DFT results

When NaAgS [Cmcm] is calculated with HSEsol, the conventional cell volume is 248.2 Å³ and the number of formula units Z is 4.
We ran DFT (PBE) on LiSbSe2 [Cm] and found that its unit-cell volume (8 atoms) is 196.3 Å³.
We ran PET-MAD-S 1.6 (machine-learned potential) on CdAsP [C2] (remark: doubtful: it relaxed to a cell whose proportions differ from the given one's by over 8%) and found that its unit cell volume (Z = 4) is 261.0 Å³.
We ran DFT (r2SCAN) on Zr5B3 [P-6m2] and found that its cell volume is 1021 Å³, its number of formula units Z is 8 and its volume per atom is 15.96 Å³.
When NiSn2 [Fm-3m] is calculated with DFT (r2SCAN), the conventional cell volume (Z = 4) is 240.8 Å³.
We ran DFT (PBEsol) on Au2Cu2SnBi [Cmmm] and found that its unit-cell volume (24 atoms) is 448.8 Å³ and its volume per atom is 18.70 Å³.
When Mo2AlC [P-6m2] is calculated with DFT (r2SCAN), the unit cell volume (4 atoms) is 52.40 Å³.
When CuPd [P-6m2] is calculated with DFT (LDA), the volume of the conventional unit cell is 25.45 Å³ and the number of atoms in the cell is 2.